Calculated properties

crystal	symmetry	method	remark	result	experiment
Li3Cr2TiO6	P-1	r2SCAN+U	-	energy above hull (E<sub>hull</sub>) 27 meV/atom; theoretical density 4.15 g/cc	-
8H-SiC	-	r2SCAN meta-GGA	One structure of this formula that might lie lower, SiC (a second form in space group R3m, with 98 atoms in its primitive cell), went uncalculated, so the energy above the hull may be too low	energy above hull (E<sub>hull</sub>) 0.0 meV/atom	-
C<sub>16</sub>H<sub>26</sub>Co<sub>2</sub>O<sub>4</sub>P<sub>2</sub>	P-1, triclinic	r2SCAN+rVV10	-	energy above hull (E<sub>hull</sub>) 198 meV/atom; cohesive energy 4.50 eV atom⁻¹; theoretical density 1.56 g/cc	-
Mo<sub>2</sub>Sb<sub>2</sub>O<sub>11</sub>	R-3m, rhombohedral	r2SCAN+rVV10	-	energy above hull (E<sub>hull</sub>) 69 meV/atom; cohesive energy 5.01 eV atom⁻¹; theoretical density 4.52 g/cc; DFT+SOC formation energy -1.738 eV atom⁻¹	-
AlCrTaO<sub>6</sub>	P4<sub>2</sub>nm, tetragonal	r2SCAN meta-GGA	-	energy above hull (E<sub>hull</sub>) 63 meV/atom; cohesive energy 6.37 eV atom⁻¹; theoretical density 6.57 g/cc; DFT+SOC formation energy -2.804 eV atom⁻¹	-
LaCo<sub>3</sub>O<sub>6</sub>	C2/m, monoclinic	r2SCAN+U	-	energy above hull (E<sub>hull</sub>) 6 meV/atom; theoretical density 5.90 g/cc	-
kutnahorite (CaMn(CO<sub>3</sub>)<sub>2</sub>)	-	r2SCAN+U	-	energy above hull (E<sub>hull</sub>) 0.0 meV/atom; theoretical density 3.17 g/cc	density = 3.12 g/cm³ (kutnahorite, dolomite type, specific gravity)
CaVO(AsO4)	P21	r2SCAN meta-GGA	-	energy above hull (E<sub>hull</sub>) 111 meV/atom; cohesive energy 5.34 eV atom⁻¹; theoretical density 4.15 g/cc	-
BaHf<sub>15</sub>O<sub>31</sub>	P1, triclinic	r2SCAN meta-GGA	-	energy above hull (E<sub>hull</sub>) 91 meV/atom; cohesive energy 7.64 eV atom⁻¹; theoretical density 9.72 g/cc; DFT+SOC formation energy -3.690 eV atom⁻¹	-
RbKGeS<sub>3</sub>	C2/m, monoclinic	r2SCAN+rVV10	-	energy above hull (E<sub>hull</sub>) 0.0 meV/atom; cohesive energy 3.63 eV atom⁻¹; theoretical density 2.84 g/cc	-
CaMg<sub>2</sub>OsH<sub>8</sub>	P-3m1, trigonal	r2SCAN meta-GGA	-	energy above hull (E<sub>hull</sub>) 14 meV/atom; cohesive energy 3.16 eV atom⁻¹; theoretical density 4.12 g/cc; DFT+SOC formation energy -0.463 eV atom⁻¹	-
CaIn<sub>2</sub>TiO<sub>6</sub>	R3, rhombohedral	r2SCAN meta-GGA	-	energy above hull (E<sub>hull</sub>) 95 meV/atom; cohesive energy 5.41 eV atom⁻¹; theoretical density 5.52 g/cc	-